Task: estimate the DFT (r2SCAN) result for YZnAlGe2 [P3m1].
Answer: unit cell volume (Z = 1) 102.2 Å³

Task: estimate the PET-OMat-S (machine-learned potential) result for RuCo2NiSi8 [R3m].
Answer: unit cell volume (hexagonal axes) 487.1 Å³ and number of atoms in the cell 36

Task: estimate the DFT (PBEsol) result for KZnSb [P63mc].
Answer: unit cell volume 206.4 Å³ and number of atoms in the cell 6

Q: What does DFT (r2SCAN) give for Li5Fe3N4 [I-42m]?
A: The unit cell volume is 225.6 Å³ and the number of formula units Z is 2.

Task: estimate the OFR2 result for MnWV4 [F-43m].
Answer: unit cell volume (24 atoms) 326.3 Å³

Q: What does hybrid DFT (HSE06) give for PtAlSi [F-43m]?
A: The unit cell volume (Z = 4) is 194.5 Å³.

Q: What does r2SCAN+U+rVV10 give for WTcCl7 [C2/m]?
A: The unit cell volume (Z = 4) is 887.8 Å³.

Task: estimate the DFT (r2SCAN) result for Ta5Au3 [P4/mmm].
Answer: unit cell volume (Z = 1) 140.0 Å³